Simulation summary

Task: estimate the r2SCAN result for NaSr₂TeO₆ [P2₁/c].
Answer: magnetisation 0.083 T and spin polarisation at Fermi level -100 %

Q: What does r2SCAN with HSE06 band edges give for W on Ta's site in Ta2Pd3Se8 [Pbam]?
A: The transition level above valence band (+1/0) is 0.99 eV and the transition level below conduction band (+1/0) is 0.25 eV.

Q: What does HSE06 + SOC give for electrons in LaNb3O9 [P21/m]?
A: The Seebeck coefficient at 600 K (doping 1e+18 per cm³) is -694 μV/K, the Seebeck coefficient at 600 K (doping 1e+19 per cm³) is -496 μV/K, the Seebeck coefficient at 600 K (doping 1e+20 per cm³) is -302 μV/K and the Seebeck coefficient at 600 K (doping 1e+21 per cm³) is -131 μV/K.

Task: estimate the r2SCAN result for PrGa [Cmcm].
Answer: resistivity times mean free path along worst axis 28.6 ×10⁻¹⁶ Ω m² and spin polarisation of current 16 %

Q: What does r2SCAN + SOC give for electrons in CuAlGeTe₄ [I4̄] (remark: The undoped crystal's own electrons and holes change the coefficient by 10 μV/K or more up to 10¹⁸ per cm³ at 300 K, up to 10¹⁹ at 600 K and up to 10²⁰ at 900 K, and the second set's often at heavier doping and lower temperature too. Those values, of which some even have their sign reversed, hang on the gap, and on giving electrons and holes the same relaxation time. r2SCAN usually makes a gap too narrow. HSE06 gives these bands a gap of 0.56 eV)?
A: The Seebeck coefficient at 300 K (doping 1e+18 per cm³) is -317 μV/K, the Seebeck coefficient at 300 K (doping 1e+19 per cm³) is -195 μV/K, the Seebeck coefficient at 300 K (doping 1e+20 per cm³) is -62 μV/K and the Seebeck coefficient at 300 K (doping 1e+21 per cm³) is -37 μV/K.

Task: estimate the vdW-DF-cx result for SrCu [I4/mmm].
Answer: formation energy 0.14 eV/atom

Q: What does r2SCAN+rVV10 give for the potassium bromide KBr₇ [Cmcm]?
A: The energy above hull is 57 meV/atom, the cohesive energy is 1.87 eV/atom and the density is 3.60 g/cm³.

Task: estimate the r2SCAN+rVV10 result for Sn₆Te₃Se₂S [C2/m].
Answer: wavelength (dip in reflectance) 520 nm and reflectance (dip in reflectance) 65 %